Computed values

Ni3PtSi2 in P4mm / r²SCAN / states at the Fermi level per eV per atom of its element (Ni 3d) 0.17 / states at the Fermi level per eV per atom of its element (Pt 5d) 0.065 / states at the Fermi level per eV per atom of its element (Si 3p) 0.12
β-manganese dioxide / HSE / electronic permittivity 8.50 / refractive index 2.92 / birefringence 0.204 / reflectance below the gap 0.239 / electronic polarisability 4.73 Å³ per formula unit; vs observed: refractive index = 2.4 (pyrolusite, at 589 nm)
WS2O in P6/mmm / HSE12s+SOC / volume 22.2 Å³/atom
Cs2LiCmI6 in Fm-3m / HSE / theoretical band gap 3.98 eV
pseudowollastonite-type barium germanate, Ge_i defect / r2SCAN with HSE06 band edges (remark: further charges may be stable) / unpaired electrons (charge +4) 0.00 / unpaired electrons (charge +2) 0.00 / unpaired electrons (charge +1) 1 / unpaired electrons (charge 0) 0.00 / unpaired electrons (charge -3) 1
C16H16BrNO2 in P-1 / r2SCAN+rVV10 / energy above hull 252 meV/atom / cohesive energy 4.89 eV/atom / density 1.72 g/cm³
Mg2Rh6C in Fm-3m / r²SCAN / reflectance (450 nm) 54 % / reflectance (550 nm) 55 % / reflectance (633 nm) 69 % / reflectance (650 nm) 71 %
Nb6RhPd in Pm-3, (100) surface plane, terminated by Nb2Rh over Nb and, on the other side, terminated by Nb over Nb2Pd / r²SCAN / mean surface energy 2.59 J/m² / mean tensile surface stress averaged over directions 3.0 N/m
ZrTa3C4 in Pm-3m / r²SCAN / unscreened plasma energy of free electrons 7.29 eV / lowest plasmon 22.98 eV / plasmonic quality −ε1/ε2 at 633 nm 0.81 / sunlight absorbed by an opaque piece 37 % / daylight through a 10 nm film 55 % / mean interband ε2 from 800 to 2500 nm 11
V2MnRh in P4/mmm / r²SCAN / interband ε2 (3 eV) 18 / interband ε2 (5 eV) 11
FeRh3Ga4 in P4/mmm / r²SCAN / log moment slope with log volume 1.72 / hydrostatic bulk modulus 177 GPa
Ge2Bi2Te5, 2D sheet / HSE12s / theoretical smallest direct gap 1.228 eV
CaHoCuS3 in Cmcm / r²SCAN / electron density of states mass 0.85 m_e / effective density of conduction states at 300 K 2e+19 per cm³ / distance to the next conduction band 0.39 eV / hole mass 1.2 m_e / hole density of states mass 1.7 m_e / effective density of valence states at 300 K 5.5e+19 per cm³
HfPd4In3 in I4/mmm / r²SCAN / quadrupole coupling size (Pd) 56.2 MHz / highest NQR line (Pd) 16.3 MHz
BaSrBiAt in R3m / r2SCAN shifted to the HSE06 gap with spin–orbit coupling / theoretical onset above band gap 0.20 eV / onset of direct absorption at 10 per μm 1.71 eV / direct absorption at 589 nm 17 per μm / efficiency of an ideal solar cell 0.5 μm thick by direct absorption 26.3 %
KSnBrF2 in P21/m / r2SCAN+rVV10 shifted to the HSE06 gap / refractive index at 589 nm (at 32° from a) 1.74 / refractive index at 589 nm (along b) 1.87 / refractive index at 589 nm (at 23° from c) 1.90
double perovskite Sr2YSbO6 / r2SCAN shifted to the HSE06 gap / onset of direct absorption at 1 per μm 6.18 eV / theoretical onset above band gap 0.40 eV / onset of direct absorption at 10 per μm 6.55 eV / direct absorption at 589 nm 0.00 per μm / efficiency of an ideal solar cell 0.5 μm thick by direct absorption 0.0 %
Se substituting for Si at the WSi2(110)/Si(111) interface, 1.95×10¹⁴ per cm² / r²SCAN (remark: a lone dopant may differ; an idealized interface; this method failed its lab check) / electron barrier 0.26 eV / hole barrier 0.52 eV
C4H11N2O6P in P21 / r2SCAN+rVV10 / electron mass (along b) 1.9 m_e / electron mass (at 5° from the normal to the ab plane) 12 m_e
Na2ScCl5 in Cmcm / r2SCAN+rVV10 / quadrupole coupling size (Sc) 24.3 MHz / highest NQR line (Sc) 5.20 MHz
ScGe3 in Cmcm / r²SCAN / shear modulus 61 GPa / Young's modulus 149 GPa
Cd3Zn2SeTe4 in R3m, (11-20) surface, 8.8 Å film / SCAN+rVV10 / surface electron affinity 3.85 eV
YPdPt4 in P-6m2 / r²SCAN / plasma frequency 4.95 eV / rms Fermi velocity 5.14 ×10⁵ m/s / resistivity times mean free path 11.0 ×10⁻¹⁶ Ω m² / lowest plasma frequency 4.43 eV / highest plasma frequency 5.85 eV / resistivity times mean free path along best axis 7.43 ×10⁻¹⁶ Ω m²
V(SO4)2 (vanadium(IV) sulfate) in P1 / r2SCAN+U / magnetisation 0.081 T
Im-3m Li(110) on P21/m PbTi3O7(001) / r2SCAN+rVV10 (remark: this method failed a lab check: work of separation) / work of separation 3.67 J/m²
Y2ScFe9 in R-3m / SevenNet-0 (machine-learned potential) / elastic constant C44 37.92 GPa / Poisson's ratio (Hill average) 0.307 / longitudinal speed of sound in a polycrystal 4.728 km/s / transverse speed of sound in a polycrystal 2.497 km/s / elastic Debye temperature 338.7 K
ZrTa2Mn9 in R-3m / r²SCAN / formation energy -0.02 eV/atom
Zn2FeIrO6 in P21/c / HSE / theoretical band gap 0.97 eV
L-Mg2NF(001) covered by cubic ScAl3(100) / r2SCAN+rVV10 / shortest distance across 2.20 Å / interface dipole 1.44 eV
LaAlO3, B migration by the interstitial mechanism, rhombohedral, charge +3 / RPA+ on r2SCAN's orbitals (remark: this method missed its lab check) / migration barrier (within the (0 0 1) plane) 1.67 eV
NiRhPtAl in I-4m2 / r²SCAN / shear modulus 87.1 GPa / Young's modulus 230 GPa / Poisson ratio 0.32 / density 12 g/cm³ / hydrostatic bulk modulus 217 GPa / universal anisotropy index 1.4
Ga2AlNP2 in P3m1, +2% biaxial strain in the (0001) plane / GGA-PBEsol (remark: without LO-TO splitting) / highest zone-center phonon frequency 673 cm-1